BLYP gives KLi2As (#160) a min. optical phonon freq. at Γ (imag. as negative) of 56.91 cm-1. hybrid DFT (HSE06) predicts that CdPb2Se3 (#164) has a min. optical phonon freq. at Γ (imag. as negative) of 38.48 cm-1. PET-OMAD-S (machine-learned potential) gives Ta2PdSi2 (#71) a min. optical phonon freq. at Γ (imag. as negative) of 77.60 cm-1. DFT (PBEsol) predicts that Ca2YMg3 (#123) has a min. optical phonon freq. at Γ (imag. as negative) of 89.80 cm-1, a ρ_ph(300 K) in the ab plane of 29.92 micro-ohm cm, a phonon-induced electrical resistivity in the c direction at 300 K of 34.90 micro-ohm cm, a λ_ep of 0.365 and a conduction-electron mean free path at 300 K of 5.338 nm. DFT (PBEsol) predicts that YWB4 (P6/mmm) has a min. optical phonon freq. at Γ (imag. as negative) of 153.1 cm-1. MACE-MPA-0 (machine-learned potential) gives Cd2SnSSe2 (P3m1) (on the lattice of Cd2ZnSSe2) a min. optical phonon freq. at Γ (imag. as negative) of -38.80 cm-1. PET-OMAD-S (machine-learned potential) predicts that InAl3P4 (Cm) has a min. optical phonon freq. at Γ (imag. as negative) of 65.53 cm-1. PET-OMAD-S (machine-learned potential) gives Pb5SnS4Se2 (#164) a min. optical phonon freq. at Γ (imag. as negative) of 24.55 cm-1. rVV10 predicts that InAl3P3Sb (P3m1) has a min. optical phonon freq. at Γ (imag. as negative) of 46.60 cm-1. DFT (PBEsol) gives B2Al4N3As3 (#156) a min. optical phonon freq. at Γ (imag. as negative) of -43.53 cm-1. SevenNet-l3i5 (machine-learned potential) gives Fe3Ge (Pm-3m) (+1.6% biaxial strain in the (001) plane) a min. optical phonon freq. at Γ (imag. as negative) of 111.4 cm-1. DFT (PBEsol) gives Tl2LiAgThO4 (#8) a min. optical phonon freq. at Γ (imag. as negative) of 44.21 cm-1, a one-third of the trace of the high-frequency dielectric tensor of 5.883 and an orientationally averaged refractive index in the long-wavelength limit of 2.425. DFT (PBEsol) gives Ru3Zn (P4/mmm) a min. optical phonon freq. at Γ (imag. as negative) of 148.4 cm-1. hybrid DFT (HSE06) predicts that full-Heusler MnFe2Si (-1.5% uniaxial strain along [001]) (remark: doubtful) has a min. optical phonon freq. at Γ (imag. as negative) of 149.8 cm-1. r²SCAN+D3(BJ) gives SiSTe (R-3m) a min. optical phonon freq. at Γ (imag. as negative) of 23.91 cm-1. DFT (PBEsol) predicts that Li2AgSbS4 (I-42m) (on the lattice of Li2AgAsS4) has a min. optical phonon freq. at Γ (imag. as negative) of 34.21 cm-1, a one-third of the trace of the high-frequency dielectric tensor of 6.897 and an orientationally averaged refractive index in the long-wavelength limit of 2.626.